Calculated properties

Crystal & Symmetry & Case & measured & Method & Remark & Result \\
\hline
hexagonal rhenium diboride & - & at the r²SCAN equilibrium geometry & bulk modulus = 334 GPa & RPA & - & bulk modulus 353 GPa \\
KCaScF6 & P-6 & - & - & r²SCAN & without LO-TO splitting & top optical phonon 442 cm⁻¹ \\
Bi₂Y₂La & P4/mbm & - & - & r²SCAN+rVV10 & - & log moment slope with log volume 0.87; hydrostatic bulk modulus 57.8 GPa \\
Ga₃Fe₂ & P3̄m1 & (0001)-oriented surface, 9.8 Å thick film & - & MACE-MPA-0 (machine-learned potential) & - & surface energy 1.30 J/m² \\
strontium hexafluorozirconate & Cmme & (201)-oriented surface, terminated by 2 F, with 2 F and 2 F beneath, from the bulk band edges & - & HSE & - & surface electron affinity 1.74 eV \\
ZrKF₅ & Immm & biaxially strained by -1.5% in the (001) plane, cell otherwise fixed & - & r²SCAN & - & lowest optical phonon at the zone centre (negative if imaginary) 13.87 cm⁻¹; mean electronic relative permittivity 1.891; long-wavelength refractive index (mean over directions) 1.375 \\
Sr2TeI2 & P-3m1 & at 300 K & - & r²SCAN+rVV10 & - & cubic forces at classical thermal displacements percent of harmonic 24; four phonon percent of heat carrying phonons scattering 13; tunnelling percent of conductivity 3 \\
Ag₄PdCa & F4̄3m & - & - & r²SCAN & - & unscreened plasma energy of free electrons 5.35 eV; lowest plasmon 6.56 eV; interband onset 0.43 eV; plasmonic quality −ε1/ε2 at 633 nm 0.95; sunlight absorbed by an opaque piece 30 %; daylight through a 10 nm film 41 % \\